Simulation summary

At the Boltzmann equation in r²SCAN level, Na2VO3 (Pnma, #62) (remark: without scattering by spins) shows a ratio of the lattice thermal conductivity in r2SCAN at 300 K in the best direction to that in the worst of 1.95, a lattice thermal conductivity in r2SCAN at 300 K in the worst direction of 2.19 W/(m K) and a mean lattice thermal conductivity at 300 K by the Boltzmann equation in r2SCAN of 2.98 W/(m K).